Simulation summary

1. Ga$_{2}$AsSb(001) with a Ti$_{5}$Si$_{3}$ overlayer: r2SCAN with HSE06 band edges (remark: this method failed a lab check: a barrier's change between two contacts on one III–V crystal; this method failed a lab check: a barrier's change between two nitrides or other such compounds on Si or Ge) Schottky barrier height for electrons 0.28 eV, Schottky barrier height for holes 0.13 eV
2. trigonal Sn$_{4}$Ge$_{2}$SeTe$_{5}$ (space group #156): HSE computed bandgap energy 0.31 eV
3. monoclinic BiSb$_{3}$S$_{2}$Se$_{2}$Te$_{2}$ (space group #6): PBEsol+D3(BJ) (remark: doubtful: the gap is so narrow that the bands may be crossed or inverted) computed E$_{g}$ (direct) 0.334 eV
4. monoclinic K$_{2}$AuOH (space group #11): r²SCAN electron effective mass along an axis tilted 14 degrees from [10$\bar{1}$] 0.45 m_e, effective electron mass m*$_{e}$ (∥ [101]) 0.51 m_e, b-axis electron effective mass 0.66 m_e
5. tetragonal Cs$_{3}$PaSe$_{8}$ (space group #121): r2SCAN+rVV10 shifted to the HSE06 gap long-wavelength index of refraction 2.28, high-frequency dielectric constant 5.22, n(589 nm) 2.55, zero-frequency electronic birefringence Δn(0) 0.267, birefringence value (Δn) at λ = 589 nm 0.296, direct absorption onset at α = 1 μm⁻¹ 2.35 eV
6. tetragonal ZnHfN$_{2}$ (space group #141): GGA-PBEsol C13 148.0 GPa, C33 169.4 GPa, C44 116.1 GPa, Poisson's ratio (Hill) 0.281, aggregate compressional wave velocity V$_{P}$ 5.680 km/s, aggregate shear-wave velocity V$_{S}$ 3.133 km/s
7. barium hexafluoronickelate(IV) (BaNiF$_{6}$), (11$\bar{2}$0)-oriented slab, about 11 Å thick, with Cl for the outermost F: GGA-PBEsol DOS within ~0.2 eV of E$_{F}$ 0.322 states/eV per atom, spin polarisation in the vicinity of the Fermi level 75.56 %, maximum local spin moment 0.840 μB
8. orthorhombic W$_{3}$SnSe$_{4}$Te$_{4}$ (space group #25): r2SCAN+rVV10 (remark: without LO-TO splitting) highest-frequency Γ mode without LO–TO splitting 263 cm-1
9. tetragonal TiTa$_{2}$O$_{6}$ (space group #136), at 300 K: r2SCAN+U cubic-to-harmonic force ratio in percent at classical thermal displacements 17, Γ$_{4ph}$ as a percentage of Γ$_{total}$ for heat-carrying phonons 10, percentage contribution of tunneling to thermal conductivity 7
10. trigonal AgZnAl (space group #156): r²SCAN heat of formation 0.00 eV/atom
11. hexagonal LaNi$_{2}$Al$_{9}$ (space group #191): r²SCAN resistivity × MFP, worst axis 14.8 ×10⁻¹⁶ Ω m²
12. trigonal Na$_{2}$PaBr$_{6}$ (space group #163): r2SCAN+rVV10 V$_{zz}$ at the Br nucleus 5.32 ×10²¹ V/m², asymmetry parameter of the electric field gradient at Br 0.20, Br quadrupolar coupling constant C$_{Q}$ (absolute value) 39.7 MHz, maximum bromine nuclear quadrupole resonance (NQR) frequency 20.0 MHz
13. Cs2SrBrCl3 (space group Immm): r2SCAN+rVV10 electron density-of-states effective mass 0.44 m_e, N$_{C}$ (300 K) 7.4e+18 per cm³, CB1–CB2 separation 0.58 eV, effective hole mass 10 m_e, hole density-of-states effective mass 11 m_e, VB effective density of states at room temperature 9.8e+20 per cm³
14. Sc3Rh4TiTe4 (space group P-43m), double counting: fixed, bands: r2scan, kelvin: 600: r2SCAN+DMFT at 600 K with a fixed double counting magnetic-ion PDOS normalized to the total DOS at the poorer DMFT gap edge (0 when the gap is absent or determined by a wide band) 0.00 %
15. BaFe2P2 (space group I4/mmm): r²SCAN phonon free energy F$_{ph}$(50 K) 38 meV per atom, phonon free energy F$_{ph}$(100 K) 35 meV per atom, phonon free energy F$_{ph}$(200 K) 19 meV per atom, phonon free energy F$_{ph}$(298 K) -8 meV per atom, phonon free energy F$_{ph}$(600 K) -130 meV per atom, phonon free energy F$_{ph}$(1000 K) -350 meV per atom
16. monoclinic Zn$_{2}$MnPd$_{2}$O$_{8}$ (space group #12): r²SCAN computed bandgap energy 1.31 eV